Computed values

Formula, Space group, Case, Method, (+/0) CTL above the VBM [eV], (+/0) CTL below the CBM [eV], (0/2-) CTL above the VBM [eV], (0/2-) CTL below the CBM [eV]
Ba2GaNbO6, #225, O self-interstitial (O_i), HSE06, 0.77, 4.04, 3.31, 1.50